DFT results

formula & space group & theory & result \\
\hline
tetragonal TlInSe2 & I4/mcm & PBE & conventional cell volume (Z = 4) 477.1 Å³; volume per atom 29.82 Å³ \\
MnAl2O4 spinel & Fd-3m & rev-vdW-DF2 & conventional cell volume (56 atoms) 557.8 Å³ \\
LiAlO2 & I41/amd & PBEsol & conventional cell volume 124.4 Å³; number of atoms in the cell 16; volume per atom 7.775 Å³ \\
rhombohedral MgSiN$_2$ & R$\bar{3}$m, no. 166 & MACE-MPA-0 (machine-learned potential) & conventional cell volume (hexagonal axes, Z = 3) 103.9 Å³ \\
NaTl5Ag4S10 & I-4 & r²SCAN+rVV10 & conventional cell volume 2056 Å³; number of formula units Z 4; volume per atom 25.70 Å³ \\
orthorhombic SrCaGe & Pnma, no. 62 & r2SCAN & conventional cell volume 365.5 Å³; number of atoms in the cell 12 \\
trigonal Ta$_3$TiV$_2$C$_6$ & P3m1, no. 156 & r2SCAN & conventional cell volume 123.0 Å³; number of formula units Z 1 \\
tetragonal HfZrZnAg & P4mm, no. 99 & r²SCAN+SOC & conventional cell volume 76.23 Å³; number of formula units Z 1 \\
cubic CoNi$_7$ & Fm$\bar{3}$m, no. 225 & r2SCAN & conventional cell volume 338.2 Å³; number of atoms in the cell 32 \\
monoclinic Rb$_2$PdPu$_3$O$_{12}$ & C2/m, no. 12 & r2SCAN & conventional cell volume 619.2 Å³; number of atoms in the cell 36; volume per atom 17.20 Å³ \\
tetragonal K$_5$AuO$_2$S & P4/mmm, no. 123 & r2SCAN & conventional cell volume 247.8 Å³; number of formula units Z 1 \\
rhombohedral Ga$_2$Al$_2$SbAs$_3$ & R3m, no. 160 & GFN1-xTB (tight binding) & conventional cell volume (hexagonal axes) 575.5 Å³; number of formula units Z 3 \\
RuH3 & R-3c & PBE & conventional cell volume (hexagonal axes) 155.5 Å³; number of atoms in the cell 24 \\
Zr2Sn2S7Se & P3m1 & HSE06+D3 & conventional cell volume 284.7 Å³; number of formula units Z 1 \\
cubic Sr$_2$H$_3$F & Pn$\bar{3}$m, no. 224 & r2SCAN & conventional cell volume 198.1 Å³; number of atoms in the cell 12 \\
CrH3 & Pm-3n & PBE & conventional cell volume (8 atoms) 40.56 Å³ \\